At the r2SCAN+rVV10 level, Ag2Br8Pb3 (C2/m) shows an energy spacing of the two uppermost valence bands of 0.04 eV. According to r2SCAN+rVV10, Na5AuSb2 (R-3m) has a calculated energy band gap of 0.48 eV.